formula & space group & theory & remark & total magnetic moment per formula unit [μB] \\
\hline
orthorhombic H2 Ni1 Pd1 & #43 & r²SCAN & - & 0.00 \\
FeRh4ZnPb2 & P4/mmm & HSE12 & another spin order may be lower & 3.91 \\
orthorhombic Ba7 S1 Se5 & #63 & r2SCAN+rVV10 & - & 0.99 \\
MnFeNi5Ga & Amm2 & GGA-PBEsol & another spin order may be lower & 7.16 \\
orthorhombic Au2 Ru1 Te3 & #29 & r2SCAN+rVV10 & - & 0.00 \\
trigonal B3 Hg1 Sc2 & #164 & r²SCAN & - & 0.00 \\
Gd2TiO5 & Pnma & r2SCAN+U & the magnetic order is undecided & 0.00 \\
hexagonal B6 Cr1 Nb2 & #191 & LDA & - & 1.22 \\